Valence-band holes in Ag1 Cu1 O4 Y2 (P-6m2, no. 187) was studied in HSE06+SOC, where its maximum power factor divided by relaxation time at 300 K equals 14 ×10¹⁰ W/(m K² s), its maximum power factor divided by relaxation time at 600 K equals 33 ×10¹⁰ W/(m K² s) and its maximum power factor divided by relaxation time at 900 K equals 47 ×10¹⁰ W/(m K² s).
ivsite (Na3(HSO4)(SO4)) was studied in DFT (r2SCAN), where its C46 equals 0.6 GPa.
Ni4 W1 (I4/m, no. 87) was studied in DFT (r2SCAN), where its product of resistivity and electron mean free path along the least favourable axis equals 15.3 ×10⁻¹⁶ Ω m².
Within r²SCAN+SOC, Ga1 In1 Mg1 Te4 (I-4, no. 82) is found to have a thermopower S (undoped, T = 900 K) of -63 uV/K.